First-principles data

Q: What does DFT (r2SCAN) give for Ca2LuAgSe4 [Cmmm]?
A: The clamped-ion dielectric permittivity ε(∞) is 6.38.